Crystal; Space group; Case; Theory; Remark; Result; lab value
orthorhombic Bi₂WO₆ (bismuth tungsten oxide); Pca2₁, No. 29; substitutional N on the O site (N_O), Wyckoff site 4a, x = 0.23, y = 0.27, z = 0.85; r²SCAN with HSE06 band edges; further charges may be stable; emission linewidth at 300 K for electron capture by the 0 charge state 0.62 eV; -
orthorhombic LaSc₃As₄; Cmmm, No. 65; -; PET-OMat-S (machine-learned potential); -; bulk modulus 76 GPa; -
tetragonal SrPt₂Al₉; I4₁/amd, No. 141; -; r2SCAN meta-GGA; -; DOS at the Fermi level 0.32 per eV per atom; -
orthorhombic BaMgAl₂Si; Imm2, No. 44; -; DFT (PBEsol); -; "lowest zone-center optical phonon frequency (negative if imaginary) 113.0 cm-1; electron-phonon interaction constant lambda 0.272; electron mean free path at 300 K 9.379 nm"; -
a-Si₀.₅₄B₀.₂₁Al₀.₁₆Y₀.₀₉O₀.₇₆N₀.₆₇₄; -; -; r²SCAN+rVV10; a learned potential made the glass; "electronic dielectric constant εel 3.26; static dielectric constant (electronic + ionic) 7.99"; -
monoclinic Cu₃In₂GaSe₆; C2, No. 5; substitutional Mn on the Cu site (Mn_Cu) (site 2 of 4), 1 of 6 replaced; AM05; doubtful: the moment doesn't fit the electron count, so bands are partly filled on this k-mesh; calculated energy gap between occupied and unoccupied states 0.000 eV; -
monoclinic CuBr₂ (copper dibromide); C2/m, No. 12; -; r²SCAN+rVV10; -; "ΔE_hull 26 meV atom⁻¹; atomisation energy per atom 2.76 eV per atom; crystal density 4.82 g/cm3"; CuBr2 (monoclinic, C2/m): density 4.77 g/cm³
NiCuIn3; Imma; -; r2SCAN meta-GGA; -; "Ni-3d N(EF) per eV per Ni atom 0.39; Cu-3d N(EF) per eV per Cu atom 0.070; In-5s N(EF) per eV per In atom 0.063; In-5p N(EF) per eV per In atom 0.25"; -
tetragonal TiNi₉Sb₂; P4/mmm, No. 123; -; r2SCAN meta-GGA; -; formation enthalpy -0.21 eV per atom; -
NbCrGaC; P-6m2; -; r2SCAN meta-GGA; -; "Nb-4d N(EF) per eV per Nb atom 0.66; Cr-3d N(EF) per eV per Cr atom 0.65; Ga-4s N(EF) per eV per Ga atom 0.010; Ga-4p N(EF) per eV per Ga atom 0.15; C-2p N(EF) per eV per C atom 0.091"; -
In0.375Ga0.625As0.5Sb0.5/AlSb on GaSb(001); -; -; HSE06 with spin–orbit coupling; -; "barrier height for electrons going from In₀.₃₇₅Ga₀.₆₂₅As₀.₅Sb₀.₅ to AlSb 0.983 eV; barrier height for holes going from In₀.₃₇₅Ga₀.₆₂₅As₀.₅Sb₀.₅ to AlSb 0.220 eV; calculated Eg(In₀.₃₇₅Ga₀.₆₂₅As₀.₅Sb₀.₅) 0.253 eV; calculated Eg(AlSb) 1.46 eV"; -
monoclinic MgMn₅Se₆; C2/m, No. 12; -; r2SCAN meta-GGA; -; "Se a-axis RMS displacement at 298 K 0.092 Å; rms vibrational amplitude of Se in the b direction at 298 K 0.091 Å; u_rms of Se along c at 298 K 0.092 Å"; -
cubic CaY₆Te₈; Fm3̄m, No. 225; -; r²SCAN+rVV10; -; "C11 145 GPa; C12 14.3 GPa; C44 20.4 GPa"; -
orthorhombic CsTmZnSe₃; Cmcm, No. 63; substitutional Al on the Zn site (Al_Zn); r²SCAN+rVV10 with HSE06 band edges; "further charges may be stable; 4f levels left out"; "(+1/-1) CTL above the VBM 2.80 eV; (+1/-1) CTL below the CBM 0.26 eV"; -
orthorhombic CuAuSn₂Se₄; Fmm2, No. 42; -; r²SCAN+rVV10; -; "Cu-3d N(EF) per eV per Cu atom 0.79; Au-5d N(EF) per eV per Au atom 0.18; Sn-5s N(EF) per eV per Sn atom 0.13; Sn-5p N(EF) per eV per Sn atom 0.19; Se-4p N(EF) per eV per Se atom 0.48"; -
monoclinic WVTe₄; Cm, No. 8; -; HSE06 hybrid DFT; doubtful: it includes the strain energy of another functional's geometry; formation enthalpy -0.25 eV per atom; -